Computed values

r²SCAN run on NbRh7 [Fm-3m] (remark: metallic, and in good metals electrons carry most of the heat) finished: carrier thermal conductivity at room temperature according to the Wiedemann–Franz law = 70 W/m-K, Pugh's ratio B/G = 1.78, longitudinal wave speed cL = 6.33 km/s, transverse sound velocity = 3.59 km/s, mean sound speed = 3.99 km/s, θD = 492 K, glass limit of κ_lat = 1.3 W/m-K
r²SCAN run on Zr6ON [R-3] (remark: metallic, and in good metals electrons carry most of the heat) finished: carrier thermal conductivity at room temperature according to the Wiedemann–Franz law = 12 W/m-K, Pugh's ratio B/G = 2.08, longitudinal wave speed cL = 5.87 km/s, transverse sound velocity = 3.18 km/s, mean sound speed = 3.55 km/s, θD = 402 K, glass limit of κ_lat = 0.99 W/m-K